Compound, Symmetry, Theory, Result
VRu8, #139, PET-OMat-S (machine-learned potential), volume of the unit cell (18 atoms) 248.3 Å³
IrZn, #187, DFT (r2SCAN), cell volume V 27.66 Å³; number of atoms in the cell 2; volume per atom 13.83 Å³
Ta2MoSi6, #21, PET-OMat-S (machine-learned potential), unit-cell volume (Z = 2) 257.4 Å³
LiCaWF8, #82, r2SCAN+U, unit cell volume (22 atoms) 266.4 Å³
HfTiN2, #129, PET-OMAD-S (machine-learned potential), unit-cell volume 83.89 Å³; number of atoms in the cell 8
2H-GaP, -, DFT (PBE), cell volume V 83.45 Å³; number of formula units Z 2
SnVO3F, #14, r2SCAN+rVV10, cell volume (Z = 12) 823.7 Å³; volume per atom 11.44 Å³
ThMnSbN, #129, r2SCAN+rVV10, unit cell volume 167.7 Å³; number of formula units Z 2
Mo4SSeTe6, #6, PBE+D3(BJ), unit cell volume 274.7 Å³; number of formula units Z 1
Cu2SnSeTe2, #36, SevenNet-0 (machine-learned potential), cell volume V 666.6 Å³; number of formula units Z 4
TlHgCl3, #62, PET-MAD-S 1.6 (machine-learned potential), volume of the conventional unit cell (Z = 4) 567.0 Å³
RbNiAsO4, #148, r2SCAN+U, conventional cell volume (hexagonal axes) 648.9 Å³; number of atoms in the cell 42
Cd3HgSe3Te, #156, PET-MAD-S 1.6 (machine-learned potential), cell volume V 244.1 Å³; number of formula units Z 1
Al2NP, #156, PET-OMAD-S (machine-learned potential), unit-cell volume 178.7 Å³; number of formula units Z 3
Ni3MoO6, #14, r2SCAN+U, unit cell volume 419.2 Å³; number of formula units Z 4; volume per atom 10.48 Å³
TiRhSi, #62, DFT (r2SCAN), unit cell volume (12 atoms) 172.1 Å³
Pd5SnP, #123, DFT (r2SCAN), conventional cell volume 109.4 Å³; number of formula units Z 1; volume per atom 15.63 Å³
LaSbF8, #66, DFT (PBEsol), volume of the conventional unit cell (Z = 4) 815.2 Å³
Nb2WCN2, P3m1, PET-MAD-S 1.6 (machine-learned potential), conventional cell volume 64.95 Å³; number of atoms in the cell 6; volume per atom 10.82 Å³
Tl5AgBr2Cl4, #38, r2SCAN+rVV10, unit cell volume 787.7 Å³; number of atoms in the cell 24; volume per atom 32.82 Å³
ScMoO4, C2/m, r2SCAN+rVV10, unit cell volume (24 atoms) 318.7 Å³
AuSi, #63, r2SCAN+rVV10, volume of the unit cell 330.7 Å³; number of atoms in the cell 16
Nb2WB6, #166, optB88-vdW, conventional cell volume (hexagonal axes) 248.3 Å³; number of atoms in the cell 27; volume per atom 9.197 Å³
HoIr, #221, vdW-DF-cx, conventional cell volume 38.16 Å³; number of formula units Z 1; volume per atom 19.08 Å³